DFT results

## 2H-tungsten diselenide [P6$_3$/mmc], n-type conduction
PBEsol on HSE06 bands + spin-orbit coupling results
all-valley density-of-states mass m$_{DOS}$ at 300 K: 1.6 m0
effective density of states (300 K): 5.3 ×10¹⁹ per cm³
S (model, 1e18 cm⁻³, 300 K): -490 uV/K
calculated maximum power factor S²σ at T = 300 K: 35 μW/(cm K²)
electronic dielectric constant: 11.0
ε$_s$: 11.2

## α-gallium oxide [R$\bar{3}$c], holes in the valence band
PBEsol on HSE06 bands results
remark: The power factor isn't converged with the carriers' mesh of wavevectors
all-valley density-of-states mass m$_{DOS}$ at 300 K: 6.7 m0
effective density of states (300 K): 43 ×10¹⁹ per cm³
S (model, 1e18 cm⁻³, 300 K): 670 uV/K
calculated maximum power factor S²σ at T = 300 K: 20 μW/(cm K²)
electronic dielectric constant: 3.90
ε$_s$: 14.5